First-principles data

At the r2SCAN+rVV10 level, the (110) surface of Ba4GeSiS8 in Pmc21 (ending in 2 S (out of Ba2GeSiS4) over Ba2GeSiS2 (out of Ba2GeSiS4) and 3 S, from the bulk band edges) shows a surface electron affinity of 3.79 eV. According to r2SCAN+rVV10 with HSE06 band edges, Pm-3m TiIr3(100) on Fm-3m CdF2(111), fit 3 (remark: this method failed a lab check: a barrier's change between two metals on one substrate) has an electron barrier of 0.349 eV and a hole barrier of 4.88 eV. According to r2SCAN+rVV10, PbGe2Br6 in C2/m has a volume of 31.4 Å³ per atom. According to r2SCAN with HSE06 band edges, Hᵢ in andalusite (Al₂SiO₅) has a transition level above valence band (+1/-1) of 4.47 eV and a transition level below conduction band (+1/-1) of 2.36 eV. At the r2SCAN level, PaInMg₂O₆ in R3, rhombohedral shows an energy above hull of 58 meV/atom, a cohesive energy of 5.87 eV/atom, a density of 6.68 g/cm³ and a formation energy with spin-orbit coupling of -2.958 eV/atom. At the BEEF-vdW level, SnCoCuSe₄ in Imma, orthorhombic (keeping the CuCoSnS₄ lattice) shows a calculated band gap of 0.00 eV. According to PBEsol, the Sn₂Nb(100) surface in I4/mmm, tetragonal (t_film = 9.1 Å) has a work function of 4.36 eV. According to r2SCAN, In₃Rh₂ in P3̄m1, trigonal has a nearest neighbours (Rh–In) of 2.72 Å. At the PBEsol level, YInAl2O6 in Cm shows an electron effective mass of 0.32 electron masses. According to r2SCAN, Cs2Ba4Sc20Hf2Ge6N17 in I4/mmm has a volume of 17.8 Å³ per atom. According to r2SCAN, a Be_Ga-Zn_Ga pair in wurtzite GaN has a transition level above valence band (-1/-2) of 0.69 eV. According to r2SCAN, Ir3Sn4 in R-3m has a states at the Fermi level per eV per atom of its element (Ir 5d) of 0.43, a states at the Fermi level per eV per atom of its element (Sn 5s) of 0.045 and a states at the Fermi level per eV per atom of its element (Sn 5p) of 0.24. According to r2SCAN, InTi₂Hf₃ in Cmmm, orthorhombic has an electrons per atom (filled shells, In 5p) of 2.6 and a band centre from the Fermi level (filled shells, In 5p) of -2.46 eV. According to SevenNet-l3i5 (machine-learned potential), RhCr₂Ta₃ in P4/mmm, tetragonal has a bulk modulus of 218 GPa. At the r2SCAN level, YSc4Mg in P4/mmm shows a width of hyperbolic range of 0.00 eV and a mean interband ε2 from 800 to 2500 nm of 30. Experimentally, BeS (F-43m) has a band gap of 5.5 eV. According to HSE06, wurtzite BeS in P6₃mc, hexagonal has a calculated band gap of 4.59 eV. At the HSE06 level, InFeO₃ in Pnma, orthorhombic shows a mean altermagnetic splitting in HSE06 of 0.030 eV. At the r2SCAN level, the Ti₄SiC₂(130) surface in Cmcm, orthorhombic (top layer Si, then Ti) shows a surface energy of 1.96 J/m². According to HSE06, ZnBa₂H₂O₂ in I4/mmm, tetragonal has a volume of 16.8 Å³ per atom. According to PBEsol+DMFT, V_O (q = 0) (site 1 of 3) in Ni₃Se₄O₁₀Cl₂ in C2/m, monoclinic (supercell of 38 atoms) (remark: not the ground state) has a largest lasting moment of a d shell in the paramagnet of 1.876 μB and a largest instantaneous moment of a d shell of 1.910 μB. According to PBEsol, PtRu in Pm3̄m, cubic (keeping the RuAl lattice) has a density of states within about 0.2 eV of the Fermi level of 1.203 states/eV per atom, a mean Fermi velocity of 4.564 10⁵ m/s, an elastic constant C11 of 315.1 GPa, an elastic constant C12 of 541.3 GPa and an elastic constant C44 of 285.5 GPa. According to r2SCAN, AgTi₂ZrC in P4/mmm, tetragonal has a plasma frequency of 3.11 eV, a rms Fermi velocity of 3.36 ×10⁵ m/s, a resistivity times mean free path of 18.0 ×10⁻¹⁶ Ω m², a lowest plasma frequency of 3.03 eV, a highest plasma frequency of 3.26 eV and a resistivity times mean free path along best axis of 17.5 ×10⁻¹⁶ Ω m². According to r2SCAN+rVV10 shifted to the HSE06 gap, MnSbSe₂Br in Pnma, orthorhombic has a calculated onset above band gap of 0.30 eV, an onset of direct absorption at 10 per μm of 2.64 eV, a direct absorption at 589 nm of 0.00 per μm and an efficiency of an ideal solar cell 0.5 μm thick by direct absorption of 13.0 %. According to r2SCAN, sodalite-type Ga₃Li₄Si₃O₁₂Cl has a largest shear thickness coupling k2 of 1.7 %, a largest clamped film e31f of 0.18 C/m² and a largest harvesting figure of 0.7 GPa.